DFT results

When Fe2Mo3O12 [Pbcn, no. 60] is calculated with r2SCAN meta-GGA, the largest atomic magnetic moment is 3.91 Bohr magnetons, the saturation magnetization is 0.00 T and the energy change from FM to the most stable non-FM ordering is -14 meV per magnetic atom. Measurements on Fe2Mo3O12 (monoclinic, P21/c) find an ordered moment of 4.34 μB (for Fe, 2 K, average over the Fe sites, powder neutron diffraction). When Sr3Ir4Ga2 [C2/m, no. 12] is calculated with r2SCAN meta-GGA, the elastic modulus c11 is 121 GPa, the elastic modulus c12 is 43.5 GPa, the elastic modulus c13 is 58.2 GPa, the elastic modulus c22 is 181 GPa, the elastic modulus c23 is 92.4 GPa and the elastic modulus c33 is 157 GPa. When Pnma NiGe(101) on I4/mmm La2O2Te(101) is calculated with r2SCAN+rVV10 (remark: this method failed a lab check: work of separation), the interface separation energy is 0.907 J/m2. We ran r2SCAN+rVV10 on amorphous B2O3-Al2O3-BaO (molar ratio 60:21.8:18.2) (remark: a learned potential made the glass) and found that its density ρ is 2.743 g/cm³, its E is 49.003 GPa, its average cation coordination number is 4.000, its mean nearest-neighbour bond distance is 1.822 Å and its formation energy per atom (E_form) is -2.789 eV/atom. When NaLiTb2Se4 [Imma] is calculated with r2SCAN meta-GGA, the DOS effective mass md* of the conduction band is 0.69 m_e, the CB effective density of states at 300 K is 1.4e+19 cm^-3, the energy separation to the next conduction band is 0.00 eV, the hole effective mass is 1.0 m_e, the hole DOS mass mdh is 1.8 m_e and the hole effective density of states (Nv) at 300 K is 6e+19 cm^-3. We ran r2SCAN meta-GGA on ordered Mg0.5Cd0.5Y3Al2 [P4/mmm, no. 123] (m/n superlattice, m = 2, n = 2) and found that its ΔHf is -0.41 eV/atom. When Na3B20 [Cmmm, no. 65] is calculated with r2SCAN meta-GGA, the bulk modulus B is 150 GPa. We ran r2SCAN meta-GGA on the (011) surface of B-type AlP3O9 [P21/c] (ending in AlO3 over P, from the bulk band edges) and found that its CBM depth below vacuum is 1.77 eV. We ran r2SCAN meta-GGA on Sr5Al5Si [P-6m2, no. 187] and found that its unscreened Drude plasma frequency ħω_p is 2.46 eV, its minimum unscreened ħω_p over polarizations is 2.34 eV, its energy of the lowest-lying plasmon is 11.48 eV, its solar-weighted absorptance of an optically thick sample is 47 %, its luminous transmittance of a 10 nm thick film is 24 % and its hyperbolic bandwidth is 0.00 eV. We ran r2SCAN+U on BaZnNiF7 [P21/c] and found that its hole mass along the b-axis is 3.7 m_e, its effective hole mass along a direction 9° from the a axis is 6.2 m_e and its mh* (9° from c*) is 18 m_e. We ran r2SCAN+rVV10 shifted to the HSE06 gap on NaAuBr4 [P2_1/c, no. 14] and found that its b-axis refractive index at 589 nm is 2.34, its refractive index at 589 nm in a direction 25° from the a axis is 2.75 and its refractive index (589 nm, 53° from c) is 2.90. When IrGe (011) (Pnma) on top of GaSb (110) (F-43m) is calculated with r2SCAN+rVV10 with HSE06 band edges (remark: this method failed a lab check: a barrier's change between two metals on one substrate), the n-type Schottky barrier height is 0.620 eV and the p-type Schottky barrier height is -0.00614 eV.